DFT results

1. Cs5P5Se12 in P-4, No. 81: rev-vdW-DF2 cell volume V 1443 Å³, number of formula units Z 2
2. Ta2V4O9 in P3c1, No. 158: r²SCANh cell volume V (Z = 2) 329.7 Å³
3. BaLaF5 in C2/c, No. 15: PBEsol cell volume V 452.9 Å³, number of atoms in the cell 28
4. Cs3NaTiO4 in Pnma: r²SCAN cell volume V 824.0 Å³, number of atoms in the cell 36
5. Ba3HfSe5 in P-1, No. 2: r²SCAN cell volume V 593.6 Å³, number of formula units Z 2, volume per atom 32.98 Å³
6. omega-Ta in P6/mmm, No. 191: EAM (force field) cell volume V (3 atoms) 52.28 Å³, volume per atom 17.43 Å³
7. Ca8AuIn2 in C2/m, No. 12: r²SCAN cell volume V 711.5 Å³, number of formula units Z 2
8. KCu3VS4 in P-43m, No. 215: PBEsol cell volume V 184.3 Å³, number of formula units Z 1
9. Mn4SbTe3 in P63/mmc, No. 194: r²SCAN cell volume V (Z = 2) 377.0 Å³
10. GaCl3 in C2/m, No. 12: r²SCAN+rVV10 cell volume V 454.7 Å³, number of atoms in the cell 16
11. Cu2ZrCl6 in P1, No. 1: r²SCAN+D4 cell volume V 626.4 Å³, number of atoms in the cell 27
12. Cu4Fe2SiGeS8 in Pm, No. 6: SevenNet-l3i5 (machine-learned potential) cell volume V 294.6 Å³, number of atoms in the cell 16
13. Ag3TeSe2SF in Cm, No. 8: HSE06 cell volume V (16 atoms) 420.1 Å³, volume per atom 26.26 Å³
14. Hf2Nb3Pt in R-3m: r²SCAN+SOC cell volume V (hexagonal axes) 341.9 Å³, number of formula units Z 3, volume per atom 19.00 Å³
15. Pd in R-3m, No. 166: GFN1-xTB (tight binding) cell volume V (hexagonal axes) 143.0 Å³, number of atoms in the cell 9
16. SrCaHf2O6 in Pmn21: r²SCAN+rVV10 cell volume V 261.6 Å³, number of formula units Z 2, volume per atom 13.08 Å³
17. Sc3ZrPd2 in P4/mmm, No. 123: SOGGA11 cell volume V (6 atoms) 123.5 Å³
18. LaCuGe in P-6m2, No. 187: SCAN cell volume V (Z = 1) 64.83 Å³
19. MoFeGa2Ge2 in P-4m2, No. 115: PET-OMat-S (machine-learned potential) cell volume V 96.51 Å³, number of atoms in the cell 6
20. Al2Ti4O11 in P-1, No. 2: SevenNet-l3i5+D3(BJ) (machine-learned potential) cell volume V (Z = 1) 228.4 Å³
21. CaRhNiGe2 in I-4m2: SevenNet-l3i5 (machine-learned potential) cell volume V (10 atoms) 177.2 Å³
22. LiBiO2 in Ibam, No. 72: r²SCAN cell volume V (Z = 8) 459.2 Å³
23. LiMn4O8 in R-3m: PET-OMat-S (machine-learned potential) cell volume V (hexagonal axes, Z = 3) 449.8 Å³
24. Hg6Se4TeS in Cm, No. 8: PBEsol cell volume V (Z = 2) 698.7 Å³
25. Al2CrI2Cl8 in C2/m: r²SCAN+U cell volume V (Z = 2) 886.3 Å³
26. MgLaCu2Al in I-4m2: PET-OMat-S (machine-learned potential) cell volume V 199.5 Å³, number of formula units Z 2
27. B20 CoGe in P213: MACE-MPA-0 (machine-learned potential) cell volume V (Z = 4) 99.14 Å³
28. GaAl4N2P3 in I-4m2, No. 119: HSE06 cell volume V (20 atoms) 314.5 Å³, volume per atom 15.73 Å³
29. GaSbPAs in R3m, No. 160: MACE-MPA-0 (machine-learned potential) cell volume V (hexagonal axes, Z = 3) 337.2 Å³
30. Ta4Ir5In in Pmmm, No. 47: r²SCAN cell volume V 160.6 Å³, number of formula units Z 1
31. Ca2PdCuAl4 in Amm2: r²SCAN cell volume V 312.7 Å³, number of formula units Z 2, volume per atom 19.54 Å³
32. TaWMoAl in F-43m, No. 216: LDA cell volume V 246.9 Å³, number of formula units Z 4